DFT results

When the lithium copper sulfide LiCu₃S₂ (#4) is calculated with r2SCAN meta-GGA, the density ρ is 4.11 g/cm3, the ΔE vs. competing phases is 57 meV/atom and the cohesive energy (E_coh) is 3.68 eV/atom.
We ran PET-OMAD-S (machine-learned potential) on Hf₂ZrCN₂ (#12) (atomic ordering with C2/m symmetry) and found that its modulus of rigidity (Hill average) is 158.1 GPa, its polycrystalline Young's modulus (Hill) is 389.2 GPa, its highest Gamma-point phonon wavenumber of the calculated cell is 643.0 cm-1 and its relative energy vs. C2 ordering is -0.973 meV/atom.
When the lithium cobalt oxide Li₄Co₅O₁₀ (#166) is calculated with r2SCAN+U, the density ρ is 5.06 g/cm3 and the ΔE vs. competing phases is 40 meV/atom.
In experiments on Ba2YSbO6 (Fm-3m), the static permittivity is 25 (cubic). We ran r2SCAN meta-GGA on double perovskite Ba₂YSbO₆ and found that its total (electronic + ionic) dielectric constant is 21.7.